compound	space group	functional	average interlayer distance d [angstrom]
TiMo2S6	Cm	r2SCAN+D3(BJ)	6.029